## CrTaO4 (space group I41md)
r²SCAN+U results
K/G: 2.04
longitudinal speed of sound: 7.16 km s⁻¹
transverse sound velocity: 3.90 km s⁻¹
Debye velocity: 4.35 km s⁻¹
T_Debye: 584 K
amorphous limit of the lattice thermal conductivity: 1.7 W/m-K

## Ba4Pd (space group I4/mmm)
r²SCAN+rVV10 results
remark: metallic, and in good metals electrons carry most of the heat
K/G: 1.49
longitudinal speed of sound: 2.33 km s⁻¹
transverse sound velocity: 1.39 km s⁻¹
Debye velocity: 1.53 km s⁻¹
T_Debye: 122 K
amorphous limit of the lattice thermal conductivity: 0.20 W/m-K